Calculated properties

compound & functional & remark & result \\
\hline
TiO2(112) (I4_1/amd) on Si3Ge(110) [diamond structure (100)] & r2SCAN+rVV10 with HSE06 band edges & - & valence offset (film less substrate) -3.48 eV; conduction offset (film less substrate) -0.714 eV \\
BaF2(111) on BaS(100) & r2SCAN+rVV10 with HSE06 band edges & - & valence offset (film less substrate) -4.12 eV; conduction offset (film less substrate) 1.65 eV \\
MoSe2(0001) on AlInAs2(112) [zincblende (110)] & r2SCAN+rVV10 with HSE06 band edges & - & valence offset (film less substrate) -0.08 eV; conduction offset (film less substrate) -0.07 eV \\
PrAlO3(0001) on AlGaN2(010) [wurtzite (10-10)] & r2SCAN+rVV10 with HSE06 band edges & 4f levels left out & valence offset (film less substrate) -1.52 eV; conduction offset (film less substrate) -0.461 eV \\
MgGeAs2(001) on cubic CuI(100) & HSE & not checked against measurements & valence offset (film less substrate) -0.70 eV; conduction offset (film less substrate) -1.72 eV \\
Rb2PtCl6(111) on Ba3As2O8(0001) & r2SCAN+rVV10 with HSE06 band edges & - & valence offset (film less substrate) -1.11 eV; conduction offset (film less substrate) -4.37 eV \\
GeSb2Te4(0001) on hexagonal MoTe2(0001) & r2SCAN+rVV10 with HSE06 band edges & - & valence offset (film less substrate) 0.697 eV \\
CuBr(110) on ZnSnAs2(110) & r2SCAN+rVV10 with HSE06 band edges & not checked against measurements & valence offset (film less substrate) -0.60 eV; conduction offset (film less substrate) 0.95 eV \\
Sr3GaN3(0001) on Cs2O(0001) & r2SCAN+rVV10 with HSE06 band edges & - & valence offset (film less substrate) -1.02 eV; conduction offset (film less substrate) -1.87 eV \\
R-3m RbNdSe2(10-14) on Pn-3m Cu2O(110) & r2SCAN+rVV10 with HSE06 band edges & 4f levels left out & valence offset (film less substrate) -0.0384 eV; conduction offset (film less substrate) 0.518 eV \\
BeS(110) on SrTiO3(110) & r2SCAN+rVV10 with HSE06 band edges & - & valence offset (film less substrate) 1.32 eV; conduction offset (film less substrate) 2.06 eV \\
KTbS2(10-14) on BaGeF6(01-12), lattice match 2 & r2SCAN+rVV10 with HSE06 band edges & 4f levels left out & valence offset (film less substrate) 5.05 eV; conduction offset (film less substrate) -0.368 eV \\